* Ti9O (space group Cm, no. 8): GGA-PBE unit cell volume (Z = 2) 319.8 Å³
* Gd3Mn2Ge3 (space group Cmcm, no. 63): PBE+U cell volume V (Z = 4) 675.2 Å³
* K2TlNpSe4 (space group P2/m): r²SCAN+rVV10 unit-cell volume (Z = 1) 237.8 Å³
* Ca5Pb3 (space group P6_3/mcm, no. 193): r²SCAN volume of the conventional unit cell (Z = 2) 530.9 Å³, volume per atom 33.18 Å³
* C16H16N2OS (space group P-1, no. 2): r²SCAN+rVV10 volume of the unit cell (Z = 2) 697.7 Å³, volume per atom 9.690 Å³
* IrGe2 (space group Pnnm, no. 58): r²SCAN unit cell volume (6 atoms) 102.8 Å³, volume per atom 17.14 Å³
* Ba3FeN3 (space group P63/m): r²SCAN cell volume V 315.8 Å³, number of formula units Z 2
* W2IrAg (space group Pmm2, no. 25): GGA-PBE unit cell volume 62.73 Å³, number of atoms in the cell 4
* Mg2SnGeAs4 (space group I-4, no. 82): r²SCAN unit cell volume 417.8 Å³, number of atoms in the cell 16
* W4GeSi7 (space group Imm2): r²SCAN unit cell volume 327.2 Å³, number of formula units Z 2, volume per atom 13.63 Å³
* Zr3In2Ga (space group P4/mmm, no. 123): LDA conventional cell volume 118.2 Å³, number of atoms in the cell 6
* MgIn2ZnSn2 (space group Ibam, no. 72): PET-OMat-S (machine-learned potential) unit-cell volume 619.2 Å³, number of formula units Z 4
* Hf5Zr3In2Bi2 (space group Imm2, no. 44): SevenNet-0 (machine-learned potential) (remark: doubtful: it relaxed to a cell whose proportions differ from the given one's by over 8%) volume of the unit cell 549.8 Å³, number of formula units Z 2
* TlSrSCl (space group R3m, no. 160): r²SCAN unit cell volume (hexagonal axes, 12 atoms) 374.6 Å³
* tetragonal CdP2: r²SCAN+rVV10 unit cell volume 553.7 Å³, number of formula units Z 8
* WMo2Co2 (space group I4mm, no. 107): r²SCAN+rVV10 volume of the conventional unit cell (10 atoms) 136.0 Å³
* BeP2O4F4 (space group I-4): r²SCAN+rVV10 unit cell volume 1118 Å³, number of atoms in the cell 44
* ZnBePN3 (space group Cc, no. 9): r²SCAN volume of the unit cell (Z = 4) 216.7 Å³
* MoTe2 (space group P63/mmc): HSE06+D3 conventional cell volume (Z = 2) 137.6 Å³, volume per atom 22.93 Å³
* AcAgSeO6 (space group P312): MACE-MPA-0 (machine-learned potential) unit cell volume 131.0 Å³, number of atoms in the cell 9, volume per atom 14.56 Å³
* Pd2BiSbAs2 (space group P2_1, no. 4): r²SCAN cell volume V 255.3 Å³, number of formula units Z 2, volume per atom 21.28 Å³
* chalcopyrite CuBSe2 (space group I-42d, no. 122): CAM-B3LYP volume of the unit cell 275.8 Å³, number of atoms in the cell 16, volume per atom 17.24 Å³
* ordered In0.5Al0.5Bi (space group P3m1, no. 156): r²SCAN cell volume (4 atoms) 142.1 Å³, volume per atom 35.53 Å³
* Ni2Ga2Si (space group I4/mmm, no. 139): r²SCAN cell volume V (10 atoms) 128.4 Å³, volume per atom 12.84 Å³
* Nb3Ru4Mo (space group P4/mmm, no. 123): optB88-vdW conventional cell volume (Z = 1) 126.7 Å³
* Na5NiO4 (space group Pbca): r²SCAN unit cell volume (Z = 8) 1118 Å³
* Ca3Ni4As4 (space group P-6m2, no. 187): r²SCAN volume of the conventional unit cell (Z = 1) 228.4 Å³
* Zn2SiO4-III: r²SCAN volume of the unit cell 346.4 Å³, number of atoms in the cell 28
* K2BeO2 (space group P2_1/c, no. 14): MACE-MPA-0 (machine-learned potential) volume of the unit cell (Z = 4) 341.7 Å³
* Pb2HfZrO6 (space group R3m, no. 160): GGA-PBEsol conventional cell volume (hexagonal axes) 428.4 Å³, number of formula units Z 3
* CB4Cl6O (space group R3m, no. 160): rev-vdW-DF2 unit-cell volume (hexagonal axes) 763.9 Å³, number of formula units Z 3
* TiNiSi4 (space group Amm2): GGA-PBEsol conventional cell volume (12 atoms) 156.9 Å³